Within TM, Cr8Al in C2/m, monoclinic is found to have a unit cell volume (Z = 2) of 206.5 Å³.
Within r²SCANh, Fr2Ga2Bi2O in C2/m, monoclinic is found to have a unit cell volume of 468.7 Å³, a number of atoms in the cell of 14 and a volume per atom of 33.48 Å³.